{"formula": "Cs2Rb2Se", "sg": "R-3m, no. 166", "xc": "r2SCAN", "remark": "the magnetic order is undecided", "net moment [μB/formula unit]": 0.19}
{"formula": "FeO4S", "sg": "Cmcm, no. 63", "xc": "PBEsol", "net moment [μB/formula unit]": 0.00}